First-principles data

compound & space group & case & functional & result \\
\hline
RaSbO$_3$ & Fm$\bar{3}$m, no. 225 & - & r²SCAN, of the electrons alone, at long wavelengths & birefringence 0.000; refractive index 2.466 \\
Al$_2$GaPAs$_2$ & I$\bar{4}$m2, no. 119 & - & PBEsol & static permittivity 12.4 \\
ZrS$_2$ & P6$_3$/mmc, no. 194 & 2D sheet, 1-layer & PBE+D3(BJ) & cleavage energy 0.39 J/m² \\
PdCa$_2$ & Pnma, no. 62 & wavelength: 633, thickness: 10 & PBEsol & chroma C* 19; share of sunlight that a flat surface absorbs 39 %; transmittance of daylight through a film 10 nm thick 47 %; width of the hyperbolic range of photon energy 0.00 eV; contrast of the reflectance between polarisations at 633 nm 7 points \\